Computed values

Task: estimate the r²SCAN+rVV10 result for MgAtBr (C2/m, no. 12).
Answer: energy above hull (E_hull) 18 meV/atom, D_calc 5.41 g cm⁻³ and SOC-corrected formation energy -1.241 eV per atom

Q: What does DFT-r2SCAN give for the Hf-Au-Al compound HfAuAl (F-43m, no. 216)?
A: The energy above hull (E_hull) is 26 meV/atom, the cohesion energy is 5.06 eV per atom, the D_calc is 10.95 g cm⁻³ and the SOC-corrected formation energy is -0.655 eV per atom.

Q: What does DFT-r2SCAN give for the mercury manganese sulfide HgMnS2 (R-3m, no. 166)?
A: The energy above hull (E_hull) is 102 meV/atom, the cohesion energy is 2.98 eV per atom, the D_calc is 6.00 g cm⁻³ and the SOC-corrected formation energy is -0.565 eV per atom.

Q: What does r²SCAN+rVV10 give for the thallium neptunium plutonium telluride Tl3NpPu2Te6 (C2/m, no. 12)?
A: The energy above hull (E_hull) is 0.0 meV/atom, the cohesion energy is 3.91 eV per atom, the D_calc is 8.17 g cm⁻³ and the SOC-corrected formation energy is -0.970 eV per atom.

Q: What does r²SCAN+U give for MnP3O9 (P-1, no. 2)?
A: The energy above hull (E_hull) is 52 meV/atom and the D_calc is 2.99 g cm⁻³.

Task: estimate the r²SCAN+U result for the iron zirconium fluoride FeZrF6 (Immm, no. 71).
Answer: energy above hull (E_hull) 22 meV/atom and D_calc 3.20 g cm⁻³

Task: estimate the r²SCAN+U result for the magnesium manganese gallium oxide MgMnGa2O6 (R3, no. 146).
Answer: energy above hull (E_hull) 26 meV/atom and D_calc 5.42 g cm⁻³

Q: What does r²SCAN+U+rVV10 give for the potassium lithium manganese bromide KLi2MnBr6 (P-1, no. 2)?
A: The energy above hull (E_hull) is 61 meV/atom and the D_calc is 3.37 g cm⁻³.

Task: estimate the DFT-r2SCAN result for the calcium rhodium tin oxide Ca2RhSnO6 (P21/c, no. 14).
Answer: energy above hull (E_hull) 51 meV/atom, cohesion energy 5.15 eV per atom, D_calc 5.57 g cm⁻³ and SOC-corrected formation energy -2.158 eV per atom

Task: estimate the r²SCAN+rVV10 result for C18H12Dy2O14 (P-1) (remark: 4f levels left out).
Answer: energy above hull (E_hull) 135 meV/atom and D_calc 2.64 g cm⁻³

Task: estimate the r²SCAN+rVV10 result for Ce2NI3 (C2/m, no. 12).
Answer: energy above hull (E_hull) 44 meV/atom, cohesion energy 4.70 eV per atom, D_calc 5.68 g cm⁻³ and SOC-corrected formation energy -1.708 eV per atom

Task: estimate the DFT-r2SCAN result for Na3Cr2TiS6 (C2/m).
Answer: energy above hull (E_hull) 17 meV/atom, cohesion energy 4.08 eV per atom and D_calc 3.16 g cm⁻³

Q: What does r²SCAN+rVV10 give for the cesium hydride CsH (Pm-3m, no. 221)?
A: The energy above hull (E_hull) is 0.0 meV/atom, the cohesion energy is 1.86 eV per atom and the D_calc is 4.17 g cm⁻³.
In experiments on CsH (Fm-3m), the cohesive energy is 82 kcal/mol and the density is 3.4 g/cm³ (298 K).

Q: What does r²SCAN+rVV10 give for C30H32N2 (P-1, no. 2)?
A: The energy above hull (E_hull) is 152 meV/atom, the cohesion energy is 4.96 eV per atom and the D_calc is 1.24 g cm⁻³.

Task: estimate the DFT-r2SCAN result for Rb5EuMo4O16 (P2/m).
Answer: energy above hull (E_hull) 0.0 meV/atom, cohesion energy 5.22 eV per atom and D_calc 4.33 g cm⁻³

Task: estimate the DFT-r2SCAN result for the silver tantalum oxide AgTaO3 (R-3c, no. 167).
Answer: energy above hull (E_hull) 0.0 meV/atom, cohesion energy 6.10 eV per atom, D_calc 9.23 g cm⁻³ and SOC-corrected formation energy -2.226 eV per atom
When AgTaO3 (perovskite type) is measured, the density is 9.244 g/cm³ (X-ray cell volume).